Computed values

* MnWCo₃ intermetallic (space group Cc, monoclinic): PBEsol average distance from the Mn site to its 6 nearest neighbors 2.448 Å